DFT results

| Crystal | Space group | Theory | Remark | Total spin moment [μB/formula unit] |
|---|---|---|---|---|
| Y2Co2In | Cmmm, orthorhombic | r2SCAN | - | 0.00 |
| Cr2UO9 | P-1, triclinic | r2SCAN+rVV10 | - | 0.00 |
| higher manganese silicide Mn4Si7 | - | HSE06 | the magnetic order is undecided | 0.00 |
| RaSr2O3 | P-3m1 | r2SCAN | - | 0.00 |